DFT results

BaAu2Bi4 (Cmmm) | r2SCAN+rVV10 | lattice strain on going from bulk to free-standing monolayer: -2.0 % | layer-to-layer distance in the crystal: 9.44 Å | closest atomic contact between neighboring layers: 3.88 Å
Ca2CuAg (P4/mmm) | r²SCAN | product of resistivity and electron mean free path along the least favourable axis: 10.0 ×10⁻¹⁶ Ω m²
CuBr3 (P-1) | r2SCAN+rVV10 | average QTAIM atomic volume of Cu: 12.2 Å^3 | average QTAIM atomic volume of Br: 31.4 Å^3
NbW3Mo4 (Pmmm) | r²SCAN | plasma frequency: 7.06 eV | Fermi-surface rms average of vF: 8.35 ×10⁵ m/s | ρ·λ: 8.60 ×10⁻¹⁶ Ω m² | minimum plasma frequency: 6.93 eV | maximum plasma frequency: 7.14 eV | product of resistivity and electron mean free path along the most favourable axis: 8.41 ×10⁻¹⁶ Ω m²
Nb4AgGaC2 (P-6m2) | r²SCAN | C-site Vzz: 0.06 ×10²¹ V/m² | quadrupole asymmetry parameter for carbon: 0.00
AuSe6Br2 (P-1) | r2SCAN+rVV10 | average QTAIM atomic volume of Au: 22.2 Å^3 | average QTAIM atomic volume of Se: 26.2 Å^3 | average QTAIM atomic volume of Br: 32.2 Å^3
Sr2Ti2Sb2OF2 (I4/mmm), neutral O vacancy defect, μ_O at the O-rich limit | r²SCAN | unrelaxed E_form: 6.14 eV | change in total magnetic moment: 0.2 μ_B
ordered MoS1.2Se0.8 (Cm), two-dimensional (2D) nanosheet, layer number N = 1 | r2SCAN+D3(BJ) | cleaving energy: 0.4 J/m²
Ir(111) on Ta-ended Ta2N(0001) (ε-Fe2N structure) | r2SCAN+rVV10 (remark: this method failed its lab check) | work of separation W_sep: 6.79 J/m² | work of adhesion (capped at twice the metal surface energy): 5.81 J/m² | Young's contact angle: 0 °
RbFe(SeO3)(SeO4) (R-3m), (10-110) facet, outermost layer O, subsurface O, O and Se, from the bulk band edges | r2SCAN+U | surface electron affinity (EA): 5.1 eV
Y2Zn4Al3 (Cmce) | r²SCAN | ε2^inter(3 eV): 15 | ε2^inter(5 eV): 7.3
Mg7In (P-6m2) | r²SCAN | shear modulus G: 21.2 GPa | elastic modulus (E): 54.3 GPa | transverse contraction ratio: 0.28 | mass density: 2.64 g/cc | bulk modulus B: 42.0 GPa | AU: 0.13
C32H26CoF6N2O6 (P-1) | r2SCAN+rVV10 | electron effective mass along a direction 11° from [1−10]: 25 m_e
Hf2ZrNi4Ge4 (Immm) | r²SCAN | Ge 4s orbital occupancy per atom: 1.3 | centroid of the occupied Ge 4s PDOS (EF = 0): -9.82 eV | Ge 4p orbital occupancy per atom: 3.1 | centroid of the occupied Ge 4p PDOS (EF = 0): -3.99 eV
Cs2Cu3HfF12 (R-3m) | r²SCAN | net magnetization: 0.1 μB per atom
KCl(110) [Fm-3m]/BeO(11-20) [P63mc], lattice match 2 | r2SCAN+rVV10 | work of separation W_sep: 0.273 J/m² | shortest interatomic distance across the interface: 2.26 Å | dipole potential step across the interface: -0.304 eV
NbCo2 (Immm), double counting: fixed, bands: r2scan, kelvin: 600 | r2SCAN+DMFT at 600 K with a fixed double counting, paramagnetic | band gap of the paramagnetic state from DMFT: 0.0 eV | maximum single-axis long-lived local moment of the paramagnetic phase from DMFT: 0.35 μ_B | maximum root-mean-square z component of the instantaneous local moment in DMFT: 1.71 μ_B [expt.: NbCo2 (MgCu2 type, Fd-3m): band gap 0 eV (a metal, no gap)]
LiGe2MoO6 (C2/c) | r2SCAN+U shifted to the HSE06 gap | refractive index extrapolated to infinite wavelength: 1.93 | optical permittivity ε_opt: 3.72 | refractive index n (λ = 589 nm): 1.97 | Δn(λ → ∞): 0.030 | birefringence value (Δn) at λ = 589 nm: 0.036 | Abbe number: 27
Rb6Si2O7 (P21/c) | r²SCAN | E above hull: 0.0 meV/atom | cohesive energy of the solid: 4.57 eV per atom | mass density: 3.95 g/cc
t-lanthanum niobate | r²SCAN | absolute value of eQV_zz/h at the niobium nucleus: 53.4 MHz | maximum niobium nuclear quadrupole resonance (NQR) frequency: 8.90 MHz | O-site Vzz: 1.43 ×10²¹ V/m² | quadrupole asymmetry parameter for oxygen: 0.30 | absolute value of eQV_zz/h at the oxygen nucleus: 0.885 MHz | maximum oxygen nuclear quadrupole resonance (NQR) frequency: 0.261 MHz
Mg4PdCu (I422) | r²SCAN | ε2^inter(3 eV): 5.9 | ε2^inter(5 eV): 2.9
NaAl(SeO4)2 (C2/m) | r²SCAN | bulk modulus: 47 GPa
nickel selenite (Pnma), neutral O vacancy defect (3-fold site), 40-atom supercell | HSE (remark: not the ground state) | calculated largest spacing between adjacent energy levels near the Fermi level: 2.290 eV | calculated energy gap between occupied and unoccupied states: 2.290 eV | total magnetic moment per cell: 16 μ_B | max. atomic spin moment ms: 1.774 μ_B
SrMnVO5 (Pbam) | r²SCAN | volume per atom: 12 Å³ per atom